{"formula": "monoclinic La6Pt5", "sg": "C2/m", "xc": "DFT-r2SCAN", "imaginary dielectric function ε2 (interband only) at 0.5 eV": 58, "imaginary dielectric function ε2 (interband only) at 0.75 eV": 32, "imaginary dielectric function ε2 (interband only) at 1 eV": 31, "imaginary dielectric function ε2 (interband only) at 1.25 eV": 31, "imaginary dielectric function ε2 (interband only) at 1.5 eV": 31, "imaginary dielectric function ε2 (interband only) at 2 eV": 13}
{"formula": "tetragonal TiNi6In", "sg": "P4/mmm", "xc": "DFT-r2SCAN", "imaginary dielectric function ε2 (interband only) at 0.5 eV": 38, "imaginary dielectric function ε2 (interband only) at 0.75 eV": 57, "imaginary dielectric function ε2 (interband only) at 1 eV": 59, "imaginary dielectric function ε2 (interband only) at 1.25 eV": 53, "imaginary dielectric function ε2 (interband only) at 1.5 eV": 53, "imaginary dielectric function ε2 (interband only) at 2 eV": 28}
{"formula": "orthorhombic Mg3Zr2Ti2", "sg": "Cmmm", "xc": "DFT-r2SCAN", "imaginary dielectric function ε2 (interband only) at 0.5 eV": 58, "imaginary dielectric function ε2 (interband only) at 0.75 eV": 53, "imaginary dielectric function ε2 (interband only) at 1 eV": 49, "imaginary dielectric function ε2 (interband only) at 1.25 eV": 47, "imaginary dielectric function ε2 (interband only) at 1.5 eV": 43, "imaginary dielectric function ε2 (interband only) at 2 eV": 33}
{"formula": "HfZrPd2Ag2In2", "sg": "P-4m2", "xc": "DFT-r2SCAN", "imaginary dielectric function ε2 (interband only) at 0.5 eV": 19, "imaginary dielectric function ε2 (interband only) at 0.75 eV": 21, "imaginary dielectric function ε2 (interband only) at 1 eV": 29, "imaginary dielectric function ε2 (interband only) at 1.25 eV": 29, "imaginary dielectric function ε2 (interband only) at 1.5 eV": 23, "imaginary dielectric function ε2 (interband only) at 2 eV": 12}
{"formula": "BaAg2GaGe", "sg": "P4/nmm", "xc": "DFT-r2SCAN", "imaginary dielectric function ε2 (interband only) at 0.5 eV": 82, "imaginary dielectric function ε2 (interband only) at 0.75 eV": 41, "imaginary dielectric function ε2 (interband only) at 1 eV": 28, "imaginary dielectric function ε2 (interband only) at 1.25 eV": 24, "imaginary dielectric function ε2 (interband only) at 1.5 eV": 17, "imaginary dielectric function ε2 (interband only) at 2 eV": 11}
{"formula": "tetragonal Ba2NiPtN", "sg": "P4/mmm", "xc": "DFT-r2SCAN", "imaginary dielectric function ε2 (interband only) at 3 eV": 12, "imaginary dielectric function ε2 (interband only) at 5 eV": 4.6}
{"formula": "tetragonal MnFe3Rh4", "sg": "P4/mmm", "xc": "DFT-r2SCAN", "imaginary dielectric function ε2 (interband only) at 3 eV": 20, "imaginary dielectric function ε2 (interband only) at 5 eV": 7.2}
{"formula": "tetragonal Mg2ZnAl2", "sg": "P4/mbm", "xc": "DFT-r2SCAN", "imaginary dielectric function ε2 (interband only) at 3 eV": 10, "imaginary dielectric function ε2 (interband only) at 5 eV": 2.0}
{"formula": "cubic CaMgRh4", "sg": "F-43m", "xc": "DFT-r2SCAN", "imaginary dielectric function ε2 (interband only) at 3 eV": 11, "imaginary dielectric function ε2 (interband only) at 5 eV": 5.4}
{"formula": "tetragonal WPt9Al2", "sg": "P4/mmm", "xc": "DFT-r2SCAN", "imaginary dielectric function ε2 (interband only) at 0.5 eV": 51, "imaginary dielectric function ε2 (interband only) at 0.75 eV": 35, "imaginary dielectric function ε2 (interband only) at 1 eV": 30, "imaginary dielectric function ε2 (interband only) at 1.25 eV": 37, "imaginary dielectric function ε2 (interband only) at 1.5 eV": 37, "imaginary dielectric function ε2 (interband only) at 2 eV": 39}
{"formula": "hexagonal TiAuZn", "sg": "P-62m", "xc": "DFT-r2SCAN", "imaginary dielectric function ε2 (interband only) at 3 eV": 11, "imaginary dielectric function ε2 (interband only) at 5 eV": 12}
{"formula": "tetragonal CoZn", "sg": "P4/mmm", "xc": "DFT-r2SCAN", "imaginary dielectric function ε2 (interband only) at 3 eV": 14, "imaginary dielectric function ε2 (interband only) at 5 eV": 10}